Computed values

VWMn2Si8 (Pmmm) by r²SCAN -> unit cell volume (12 atoms) 146.6 Å³
Sr4SnTe5 (R-3m) by PET-MAD-S 1.6 (machine-learned potential) -> unit cell volume (hexagonal axes) 1098 Å³, number of formula units Z 3
CuSiP₂ (#122) by PBEsol -> unit cell volume (Z = 4) 282.2 Å³
NiCuZn (#44) by r²SCAN -> unit cell volume (6 atoms) 69.48 Å³
MgGeS₂ (#123) by r²SCAN -> unit cell volume 74.38 Å³, number of formula units Z 1
LiBiS₂ (#166) by PBE -> unit cell volume (hexagonal axes, Z = 3) 261.1 Å³, volume per atom 21.76 Å³
NiPdCuZn (F-43m) by r²SCAN -> unit cell volume (16 atoms) 198.9 Å³
RuSn2 (I4/mcm) by optB88-vdW -> unit cell volume 251.1 Å³, number of formula units Z 4, volume per atom 20.92 Å³
SnGe₉Si₂ (#156) by PBEsol -> unit cell volume (Z = 1) 279.2 Å³
Pb₄CdSTe₄ (#160) by PET-OMat-S (machine-learned potential) -> unit cell volume (hexagonal axes) 968.6 Å³, number of formula units Z 3
LaAgInGa₂ (#44) by PBEsol+D3 -> unit cell volume 210.8 Å³, number of atoms in the cell 10
La₄RhCu₃ (#25) by PET-MAD-S 1.6 (machine-learned potential) -> unit cell volume 193.0 Å³, number of atoms in the cell 8
NbNiCuIn (F-43m) by BLYP -> unit cell volume 252.8 Å³, number of formula units Z 4
WRuAgAl (F-43m) by PBE -> unit cell volume (16 atoms) 247.3 Å³, volume per atom 15.46 Å³
Cu5PO4Te (P4/nmm) by MACE-MPA-0 (machine-learned potential) -> unit cell volume 299.7 Å³, number of atoms in the cell 22, volume per atom 13.62 Å³
ZrNb₃Si₄ (#6) by RPBE -> unit cell volume 130.4 Å³, number of atoms in the cell 8
SrO₂ (#63) by PBEsol -> unit cell volume 205.6 Å³, number of atoms in the cell 12, volume per atom 17.13 Å³
Y₂N (#166) by r²SCAN -> unit cell volume (hexagonal axes) 379.9 Å³, number of atoms in the cell 18
α-W by WC -> unit cell volume (2 atoms) 31.64 Å³, volume per atom 15.82 Å³
Ca4Pd (I4/mmm) by r²SCAN -> unit cell volume (10 atoms) 365.5 Å³, volume per atom 36.55 Å³
Pd6GeSi2 (P-62m) by PBEsol -> unit cell volume 127.7 Å³, number of atoms in the cell 9
YNbO₄ (#13) by HISS -> unit cell volume 144.5 Å³, number of atoms in the cell 12
Sr2PtSe (R-3m) by PET-MAD-S 1.6+D3(BJ) (machine-learned potential) -> unit cell volume (hexagonal axes, 12 atoms) 350.4 Å³, volume per atom 29.20 Å³
Pr₂PdZnO₆ (#148) by r²SCAN -> unit cell volume (hexagonal axes) 362.5 Å³, number of formula units Z 3